Computed values

r2SCAN predicts that Sc2InHf2N3 (space group P63/mmc) has a unit cell volume (Z = 2) of 224.6 Å³.
MS-B86bl predicts that CsRb$_3$C$_4$O$_4$ (space group No. 38) has a unit-cell volume of 509.7 Å³ and a number of formula units Z of 2.
r2SCAN predicts that Ir$_2$PdGe (space group No. 11) has a unit cell volume of 1067 Å³ and a number of formula units Z of 18.
r²SCAN+D3(BJ)-ATM predicts that YSc$_2$AlN$_4$ (space group No. 166) has a volume of the conventional unit cell (hexagonal axes, Z = 3) of 271.4 Å³.
PBE gives In5PAs2Sb2 (space group R3m) a volume of the conventional unit cell (hexagonal axes, 30 atoms) of 958.5 Å³ and a volume per atom of 31.95 Å³.
PBEsol gives YBa2NbO6 (space group P4/mmm) a unit-cell volume (10 atoms) of 150.8 Å³.
r²SCAN+rVV10 gives YZnPtGe2 (space group F222) a cell volume V of 355.4 Å³ and a number of atoms in the cell of 20.
r2SCAN gives fcc elemental tantalum a volume of the conventional unit cell of 74.66 Å³ and a number of atoms in the cell of 4.